Calculated properties

Ga3AlP3As (space group Amm2) was studied in DFT-LDA, where its unit-cell volume equals 325.6 Å³ and its number of formula units Z equals 2.